Computed values

ZrTi₂Ni (111) surface (space group Cmcm), nonmagnetic calculation by r2SCAN -> surface energy 2.18 J/m2
MgLaY (100) surface (space group I4mm), 3.7 Å slab by PBEsol -> surface energy 1.02 J/m2
La₂Pd₃Si (112̄3) surface (space group R3̄m) by r2SCAN -> surface energy 0.92 J/m2
Rh₂Sn (001) surface (space group Pnma), 16.0 Å slab by MACE-MPA-0 (machine-learned potential) -> surface energy 1.49 J/m2
CaPt₂O₄ (100) surface (space group P4₂/mmc), terminated by a half layer of Ca over PtO₄ by r2SCAN -> surface energy 0.61 J/m2
Ba₃IrO₇ (100) surface (space group P4/mbm), 3.9 Å slab by SevenNet-0 (machine-learned potential) -> surface energy 0.45 J/m2
TaRuCoZn (space group F-43m), (110) surface, 4.2 Å film by SevenNet-0 (machine-learned potential) -> surface energy 1.65 J/m2
La4O4S3 (space group Amm2), (013) surface by r2SCAN -> surface energy 0.76 J/m2
Mg5Pd6Ag4Si16 (space group F-43m), (111) surface by r2SCAN -> surface energy 0.88 J/m2
NaHg2GaSe4 (space group I-4), (101) surface by r2SCAN (remark: may be polar) -> surface energy 0.24 J/m2
SmOs₄B₄ (100) surface (space group P4₂/n), terminated by B over B and Os by r2SCAN -> surface energy 2.53 J/m2
TiV2 (space group I4/mmm), (101) surface by PBEsol -> surface energy 2.25 J/m2
BaLa₃Y₂ScHfO₁₂ (112) surface (space group P1) by r2SCAN -> surface energy 1.17 J/m2
Rh₂MoO₆ (111) surface (space group P4₂/mnm) by r2SCAN+rVV10 -> surface energy 1.69 J/m2
Sr₃MgAu₃ (100) surface (space group C2/m) by r2SCAN -> surface energy 0.61 J/m2
ZrNiAl-type YPdAl (101̄0) surface, terminated by Y over Pd by r2SCAN -> surface energy 1.46 J/m2
TaIr₃ (0001) surface (space group R3̄m), 4.5 Å slab by rev-vdW-DF2 (remark: doubtful: it includes the strain energy of another functional's geometry) -> surface energy 2.91 J/m2
Ca₃Ni₄Mn(SO₄)₈ (111̄) surface (space group C2/m) by r2SCAN+U -> surface energy 0.62 J/m2
Hf2PdH2 (space group I4/mmm), (101) surface, 12.2 Å film by rMS-RPBEl (remark: doubtful: it includes the strain energy of another functional's geometry) -> surface energy 1.89 J/m2
LaLuO₃ (121) surface (space group Pnma) by r2SCAN -> surface energy 1.20 J/m2
MnFeGe₂ (102̄) surface (space group P2₁) by r2SCAN -> surface energy 0.96 J/m2
β-MnO2 (space group P42/mnm), (110) surface by r2SCAN+U -> surface energy 1.23 J/m2
Mo₆Co₇ (011̄2) surface (space group R3̄m), terminated by Mo₂Co₂ over Co by r2SCAN -> surface energy 2.79 J/m2
MgZnS₂ (102) surface (space group I4̄2d) by r2SCAN+rVV10 -> surface energy 0.72 J/m2
Cs₃Sb₂Br₉ (011̄2) surface (space group P3̄m1) by r2SCAN+rVV10 -> surface energy 0.19 J/m2
perovskite CaFeO₃ (001) surface (space group Pnma), terminated by 2 O over O by r2SCAN -> surface energy 1.05 J/m2
Y₆AsSb₅ (010) surface (space group C2/m), 19.3 Å slab by PBEsol -> surface energy 1.12 J/m2
Mg2BeN2 (space group I4/mmm), (101) surface by r2SCAN -> surface energy 0.89 J/m2
SrNiAl4Si2 (space group R-3m), (10-14) surface, no spin by r2SCAN -> surface energy 0.96 J/m2
PaAu2Sn (space group I4/mmm), (101) surface by r2SCAN -> surface energy 0.99 J/m2
Ba₂IrN₂ (110) surface (space group I4/mmm) by r2SCAN -> surface energy 0.43 J/m2
zircon-type BiVO₄ (101) surface, terminated by Bi over 2 O by r2SCAN -> surface energy 0.47 J/m2